First-principles data

Within r2SCAN, KIr2O6 (P-31m) is found to have an energy of formation of -1.0 eV per atom.
Within rVV10, In2SrF4 (#139) is found to have an energy of formation of -2.8 eV per atom.